## Nb$_{3}$SnH$_{2}$ (Ama2, No. 40)
DFT-r2SCAN results
computed E$_{gap}$ with SO coupling: 0.00 eV

## Sn$_{0.619}$S$_{0.381}$O$_{2}$ (P4$_{2}$/mnm, No. 136), random substitutional alloy
DFT-HSE06 results
remark: The cell didn't keep the structure that is given, since its atoms moved up to 1.0 Å from their sites, so its values are those of a distorted form; Its mixing energy is beyond any such alloy's, so the calculation probably failed
computed E$_{gap}$ with SO coupling: 1.63 eV

## Ta$_{2}$NiRh (P4mm, No. 99)
DFT-r2SCAN results
computed E$_{gap}$ with SO coupling: 0.00 eV

## VRh2Ir (Cmcm)
DFT-r2SCAN results
computed E$_{gap}$ with SO coupling: 0.00 eV